crystal  symmetry  method  average of the 6 shortest interatomic distances from the La site [Å]
ScLaSe3  No. 11  DFT (PBEsol)  3.042